Simulation summary

Calculations on cobalt digermanide [Fm-3m] with r2SCAN-L yield a cell volume (12 atoms) of 179.1 Å³.